Computed values

Task: estimate the DFT-PBE result for Mg3Sc (space group Pm-3m) (remark: doubtful).
Answer: unit cell volume (Z = 1) 91.74 Å³

Q: What does DFT-HSE06 give for Cs4H4PdPt (space group Cmmm)?
A: The volume of the conventional unit cell (Z = 2) is 549.6 Å³ and the volume per atom is 27.48 Å³.